r²SCAN run on K2 Pb1 Se1 Te1 [P21/m], neutral vacant lead site (VPb), 40-atom cell (remark: doubtful: the moment doesn't fit the electron count, so bands are partly filled on this k-mesh) finished: net spin magnetisation per cell = 0.985 μ_B, largest atomic spin magnetic moment = 0.636 μ_B
PBEsol run on Li2 Nb1 O3 [C2/m], cadmium substitutional on lithium (CdLi) (site 3 of 3), 1 in 12 (remark: doubtful) finished: net spin magnetisation per cell = 0.498 μ_B, largest atomic spin magnetic moment = 0.038 μ_B